Computed values

PBEsol+DMFT predicts that WIr₃Co₂ (C2/m, No. 12) (-1.5% uniaxial deformation along [001]) has a linear specific heat coefficient γ of 22.992 mJ/(mol K²).

PBEsol+DMFT predicts that Ta₂VMo₂ (R3̄m, No. 166) has a linear specific heat coefficient γ of 10.620 mJ/(mol K²).

PBEsol+DMFT predicts that Fe₂Al (I4/mmm, No. 139) has a linear specific heat coefficient γ of 73.59 mJ/(mol K²).

PBEsol+DMFT predicts that Sc₂FeZnC (C2/m, No. 12) has a linear specific heat coefficient γ of 3.700 mJ/(mol K²).

PBEsol+DMFT predicts that TaNbS (P4mm, No. 99) (superlattice period 1 + 1) has a linear specific heat coefficient γ of 4.926 mJ/(mol K²).

PBEsol+DMFT gives RuNiCoGa (F-43m) a linear specific heat coefficient γ of 30.704 mJ/(mol K²).

PBEsol+DMFT predicts that Ti₂Sn (I4/mmm, No. 139) has a linear specific heat coefficient γ of 9.897 mJ/(mol K²).

PBEsol+DMFT gives the (10-10) surface of Mg4Rh2PtAu (R-3m) (3.8 Å film) a linear specific heat coefficient γ of 8.176 mJ/(mol K²).

PBEsol+DMFT gives the (100) face of Pt₂Ni (I4/mmm, No. 139) (film 6.8 angstroms in thickness) a linear specific heat coefficient γ of 20.907 mJ/(mol K²).

Measurements on unstrained FeB (Pnma) find a Sommerfeld coefficient of 10.33 mJ/(mol K²). PBEsol+DMFT predicts that FeB (Cmcm) (-1.2% biaxial strain in the (001) plane) has a linear specific heat coefficient γ of 28.70 mJ/(mol K²).

PBEsol+DMFT predicts that TaCr2 (Fd-3m) has a linear specific heat coefficient γ of 8.178 mJ/(mol K²).

PBEsol+DMFT predicts that VAgGa₂ (P4/mmm, No. 123) has a linear specific heat coefficient γ of 5.004 mJ/(mol K²).